Formula  Symmetry  Theory  Unit cell volume (3 atoms) [Å³]
BaInSn  P-6m2  r2SCAN  106.4